{"compound": "orthorhombic Li₇Ge₂", "space_group": "Cmmm, orthorhombic", "system": "n-type conduction", "method": "HSE06+SOC", "maximum PF/τ at room temperature [×10¹⁰ W/(m K² s)]": 0.15, "maximum PF/τ at 600 K [×10¹⁰ W/(m K² s)]": 0.49, "maximum PF/τ at 900 K [×10¹⁰ W/(m K² s)]": 0.84}